Computed values

Within r2SCAN+rVV10, SnHfNa2Te4 (space group P2/m) is found to have an onset of interband transitions of 0.97 eV, a total solar absorptance of an opaque surface of 63 %, a daylight transmission at 10 nm thickness of 54 %, a width of the hyperbolic region of 0.00 eV and an average interband ε₂ between 800 and 2500 nm of 4.4.
Within r²SCAN, PdSi3As2 (space group P1) is found to have an onset of interband transitions of 0.44 eV, a total solar absorptance of an opaque surface of 50 %, a daylight transmission at 10 nm thickness of 18 %, a width of the hyperbolic region of 0.00 eV and an average interband ε₂ between 800 and 2500 nm of 12.
Within r²SCAN, BeAlB (space group F-43m) is found to have an onset of interband transitions of 2.59 eV, a total solar absorptance of an opaque surface of 67 %, a daylight transmission at 10 nm thickness of 63 % and an average interband ε₂ between 800 and 2500 nm of 0.02.
Within r2SCAN+rVV10, Sn3Sb2Se6 (space group P-3) is found to have an onset of interband transitions of 0.64 eV, a total solar absorptance of an opaque surface of 57 %, a daylight transmission at 10 nm thickness of 29 %, a width of the hyperbolic region of 0.00 eV and an average interband ε₂ between 800 and 2500 nm of 3.6.
AuIn3Sn2S8 (space group R3m) was studied in r²SCAN, where its onset of interband transitions equals 0.78 eV, its total solar absorptance of an opaque surface equals 71 %, its daylight transmission at 10 nm thickness equals 60 %, its width of the hyperbolic region equals 0.00 eV and its average interband ε₂ between 800 and 2500 nm equals 3.8.
Within r2SCAN+U, LuPu2O4 (space group Fd-3m) is found to have an onset of interband transitions of 0.54 eV, a total solar absorptance of an opaque surface of 78 %, a daylight transmission at 10 nm thickness of 71 % and an average interband ε₂ between 800 and 2500 nm of 4.4.